First-principles data

r2SCAN run on LiBe4 (P-3m1) finished: total spin moment = 0.12 μB/formula unit
HSEsol run on tetragonal Na2Mn2AsSb (No. 99) finished: total spin moment = 0.00 μB/formula unit
PBE0 run on tetragonal CsLiCl2 (No. 129) finished: total spin moment = 0.00 μB/formula unit
rev-vdW-DF2 run on Sc2PCl2 (P-3m1) finished: total spin moment = 0.00 μB/formula unit
r2SCAN+rVV10 run on orthorhombic Y6SbS4 (No. 63) finished: total spin moment = 0.00 μB/formula unit
PBE run on monoclinic LiV2O4 (No. 11) (remark: another spin order may be lower) finished: total spin moment = 3.00 μB/formula unit
r2SCAN run on Zr2FeH2 (I4/mmm) finished: total spin moment = 0.00 μB/formula unit
r2SCAN run on monoclinic SrMo2O4(AsO4)2 (No. 14) finished: total spin moment = 0.00 μB/formula unit